DFT results

Crystal & Symmetry & Functional & Remark & Magnetic moment [Bohr magnetons per atom] \\
\hline
Zr4RuB2As & I4/mcm & r²SCAN & the magnetic order is undecided & 0.00 \\